Simulation summary

We ran r2SCAN on Y2Pd3AgAl4 (P-4m2) and found that its states at the Fermi level is 0.64 per eV per atom.
When LaMgZn (P-6m2) is calculated with r2SCAN, the states at the Fermi level is 0.78 per eV per atom.
We ran r2SCAN on SrNiGa (C2/m, No. 12) and found that its states at the Fermi level is 0.62 per eV per atom.
We ran r2SCAN+rVV10 on BiSc$_{3}$Te$_{2}$ (I4/mmm, No. 139) and found that its states at the Fermi level is 0.62 per eV per atom.
When Ti$_{11}$PdP$_{8}$ (Pbam, No. 55) is calculated with r2SCAN, the states at the Fermi level is 0.56 per eV per atom.
We ran r2SCAN on LaY$_{3}$Cu$_{4}$ (P4/mmm, No. 123) and found that its states at the Fermi level is 0.59 per eV per atom.
When Ca$_{3}$Ni$_{4}$Si$_{4}$ (I$\bar{4}$3m, No. 217) is calculated with r2SCAN, the states at the Fermi level is 0.60 per eV per atom.
We ran r2SCAN on Ca2Pd6Bi (C2/m) and found that its states at the Fermi level is 0.48 per eV per atom.
When Y$_{5}$Mo$_{2}$C$_{7}$ (Cmmm, No. 65) is calculated with r2SCAN, the states at the Fermi level is 0.24 per eV per atom.
When ZrNiRuZn (Pmmm) is calculated with r2SCAN, the states at the Fermi level is 0.18 per eV per atom.
We ran r2SCAN on CaMgAl3 (I-4m2) and found that its states at the Fermi level is 0.23 per eV per atom.
We ran r2SCAN on Zr$_{4}$GaC$_{2}$S (P$\bar{6}$m2, No. 187) and found that its states at the Fermi level is 0.24 per eV per atom.